First-principles data

| Formula | Space group | Method | Refractive index at long wavelengths | Electronic permittivity | Refractive index at 589 nm | Birefringence at long wavelengths | Birefringence at 589 nm | Abbe number |
|---|---|---|---|---|---|---|---|---|
| K₃NaHf₂O₆ | C2/m, #12 | r2SCAN shifted to the HSE06 gap | 1.81 | 3.27 | 1.84 | 0.038 | 0.041 | 46 |